Computed values

Within TM, CaMg3Mo4O16 [C2] (remark: doubtful: it includes the strain energy of another functional's geometry) is found to have an excess enthalpy over a mechanical mixture of P2/c MgMoO4 and P2/c CaMoO4 of 29.03 meV/atom.